First-principles data

Calculations on GaAlPAs (space group Pmm2, #25) with HSE06 yield a volume of the unit cell of 86.45 Å³ and a number of formula units Z of 1.
Calculations on Hf4CO3 (space group Pm-3m, #221) with PBEsol yield a unit cell volume of 93.43 Å³, a number of atoms in the cell of 8 and a volume per atom of 11.68 Å³.
With r²SCAN, we obtain for FePdAu (space group C2/m, #12) a unit cell volume (12 atoms) of 182.2 Å³.
Calculations on CsAgCl3 (space group I4/mmm, #139) with PBE yield a volume of the unit cell of 602.8 Å³, a number of formula units Z of 4 and a volume per atom of 30.14 Å³.